Computed values

Crystal & Space group & System & Theory & Remark & Result \\
\hline
CrRh$_{6}$Cu & P4/mmm & - & r2SCAN + SOC & - & orbital moments (spins along c, Cu) 0.007 μB; orbital moments (spins along a, Cu) 0.005 μB \\
InGaVF6 & P312 & - & GW (G0W0 from r2SCAN) & - & calculated least direct gap 4.32 eV; calculated band gap with spin-orbit coupling 4.30 eV; quasiparticle weight at valence top 0.74; quasiparticle weight at conduction bottom 0.84 \\
LiTlCaF$_{6}$ & P4$_{2}$nm & - & r²SCAN & - & electron density of states mass 0.87 m_e; effective density of conduction states at 300 K 2e+19 per cm³; distance to the next conduction band 0.52 eV; hole mass 4.1 m_e; hole density of states mass 18 m_e; effective density of valence states at 300 K 1.8e+21 per cm³ \\
C$_{10}$H$_{8}$ClN$_{3}$O$_{4}$ & P2$_{1}$ & - & HSE & - & calculated band gap 3.59 eV \\
Sr$_{3}$Ta$_{2}$O$_{7}$ & Cmcm & - & r²SCAN & - & energy of formation -3.10 eV per atom \\
CdMnBr$_{4}$ & R-3m & - & r2SCAN+U+rVV10 & - & field gradient Vzz (Cd) -0.006 ×10²¹ V/m²; field gradient's asymmetry (Cd) 0.00; field gradient Vzz (Mn) 0.66 ×10²¹ V/m²; field gradient's asymmetry (Mn) 0.00; quadrupole coupling size (Mn) 5.29 MHz; highest NQR line (Mn) 1.59 MHz \\
Mg$_{5}$ZnSb$_{2}$As$_{2}$ & P3m1 & - & r²SCAN & - & volume 22.9 Å³ per atom \\
BaOs$_{4}$Sb$_{12}$ & Im-3 & - & r²SCAN & - & energy of formation -0.23 eV per atom \\
BaTe$_{3}$ & P-42$_{1}$m & - & G0W0 from r2SCAN & - & complexity factor of the holes by G0W0 3.5; hole mass by G0W0, in the lightest direction 1.67 mₑ; hole mass by G0W0, in the heaviest direction 2.17 mₑ; assured complexity factor of the holes by G0W0 1.4; assured density-of-states mass of the holes by G0W0 2.59 mₑ \\
LaInOSe2 & Aem2 & neutral O vacancy, O-rich & r²SCAN & - & defect formation energy 4.88 eV \\
zinc-blende InAs & - & conduction electrons & HSE06 + SOC & - & highest power factor over relaxation time (with a coefficient of at least 100 microvolt per K, 900 K) 3.2 ×10¹⁰ W/(m K² s) \\
SrBi$_{2}$Nb$_{2}$O$_{9}$ & Cmc2$_{1}$ & bismuth antisite on the strontium site, in the growth regime where the defect forms most readily & r2SCAN with HSE06 band edges & further charges may be stable & formation energy with Fermi level at valence band top (charge +1) -2.82 eV \\
La$_{2}$Rh$_{4}$GaSb$_{3}$ & P-4m2 & - & r²SCAN & - & energy of formation -0.95 eV per atom \\
ScZrMoO6 & P42nm & - & r2SCAN+U & - & bulk over shear modulus 2.23; longitudinal sound speed 8.19 km/s; transverse sound speed 4.34 km/s; mean sound speed 4.85 km/s; Debye temperature 630 K; minimum lattice thermal conductivity 1.8 W/(m K) \\
RbBr$_{2}$Cl & R3m & - & r2SCAN+rVV10 & - & energy of formation -1.15 eV per atom \\
TiTaCu$_{2}$ & P2/m & - & GGA-PBEsol & - & lowest optical phonon at the zone centre (negative if imaginary) 60.32 cm⁻¹ \\
Sc3Ni7B2 & Cmmm & (021) surface, no spin & r²SCAN & - & surface energy 2.04 J/m² \\
BiRhO3 & Pnma & - & r2SCAN + SOC & The undoped crystal's own electrons and holes change the coefficient by 10 μV/K or more up to 10¹⁹ per cm³ at 600 K and up to 10²⁰ at 900 K, and the second set's often at heavier doping and lower temperature too. Those values, of which some even have their sign reversed, hang on the gap, and on giving electrons and holes the same relaxation time. r2SCAN usually makes a gap too narrow. HSE06 gives these bands a gap of 1.65 eV & undoped Seebeck coefficient (c, 300 K) 17 μV/K; undoped Seebeck coefficient (c, 600 K) -67 μV/K; undoped Seebeck coefficient (c, 900 K) -104 μV/K \\
Mg3La on 6H-SiC(0001) & - & - & r²SCAN & - & interface energy 1.08 J/m² \\
monoclinic HfO2 & P21/c & Nb on Hf's site next to interstitial N & PBE0 & Nb_Hf–N_i(-2) can rearrange into a lower defect; Nb_Hf–N_i(-3) can rearrange into a lower defect; Nb_Hf–N_i can rearrange into a lower defect & transition level above valence band (-2/-3) 5.11 eV \\
Sc$_{2}$CuAg & P4/mmm & - & r²SCAN & - & resistivity times mean free path along worst axis 10.3 ×10⁻¹⁶ Ω m² \\
Ag$_{2}$CuNTe$_{4}$ & I-4 & - & GGA-PBEsol & - & density of states within about 0.4 eV of the Fermi level 0.468 states/eV per atom \\
BiSnO2F & P21/m & - & r2SCAN shifted to the HSE06 gap + SOC & - & refractive index at 589 nm (at 9° from c) 2.38; refractive index at 589 nm (along b) 2.45; refractive index at 589 nm (nearly perpendicular to the bc plane) 2.53 \\
ThHfCo$_{2}$H$_{6}$ & R-3m & - & r²SCAN & - & permittivity at 633 nm (ε1) 10; permittivity at 633 nm (ε2) 9.2 \\